[Boltzmann equation in PET-OMat, on a structure that the potential relaxed and DFT didn't] KNaNiO2 in P4/nmm, tetragonal, temperature: 300: mode-averaged relative phonon linewidth ⟨Γ/ω⟩ (MLFF + BTE, 300 K) = 9.31 %